We ran r2SCAN+rVV10 with HSE06 band edges on orthorhombic MgSiN<sub>2</sub>(010) covered by hexagonal LaGa<sub>2</sub>(0001) (remark: this method failed a lab check: a barrier's change between two metals on one substrate) and found that its E<sub>c</sub> − E<sub>F</sub> at the interface is 2.89 eV and its E<sub>F</sub> − E<sub>v</sub> at the interface is 2.70 eV.

When SiC(110) [F-43m] covered by TiSi<sub>2</sub>(010) [Fddd] is calculated with r2SCAN+rVV10 with HSE06 band edges (remark: this method failed a lab check: a barrier's change between two metals on one substrate), the E<sub>c</sub> − E<sub>F</sub> at the interface is 0.308 eV and the E<sub>F</sub> − E<sub>v</sub> at the interface is 1.92 eV.

When YRh on c-BN(110) is calculated with r2SCAN with HSE06 band edges (remark: this method failed its lab check), the E<sub>c</sub> − E<sub>F</sub> at the interface is 2.70 eV and the E<sub>F</sub> − E<sub>v</sub> at the interface is 3.08 eV.

When TaSi<sub>2</sub> on top of Si(110), with interfacial Ga is calculated with r2SCAN with HSE06 band edges (remark: this method failed its lab check), the E<sub>c</sub> − E<sub>F</sub> at the interface is 0.58 eV and the E<sub>F</sub> − E<sub>v</sub> at the interface is 0.54 eV.

When monolayer h-BN in contact with NiSi<sub>2</sub>(111) is calculated with r2SCAN+rVV10 with HSE06 band edges, the E<sub>c</sub> − E<sub>F</sub> at the interface is 3.145 eV and the E<sub>F</sub> − E<sub>v</sub> at the interface is 2.476 eV.

When monolayer ZrNCl on Bi(0001) is calculated with r2SCAN+rVV10 with HSE06 band edges (remark: this method failed a lab check: a barrier's change between two contacts, against spectra), the E<sub>c</sub> − E<sub>F</sub> at the interface is 0.200 eV and the E<sub>F</sub> − E<sub>v</sub> at the interface is 2.68 eV.

When the ZnTiO<sub>3</sub>(0001) (ilmenite structure)–Ir(001) interface is calculated with r2SCAN+rVV10 with HSE06 band edges, the E<sub>c</sub> − E<sub>F</sub> at the interface is 2.28 eV.

We ran r2SCAN with HSE06 band edges on Zr<sub>2</sub>Cu on top of GaAs(110) (remark: this method failed its lab check) and found that its E<sub>c</sub> − E<sub>F</sub> at the interface is 0.44 eV and its E<sub>F</sub> − E<sub>v</sub> at the interface is 0.79 eV.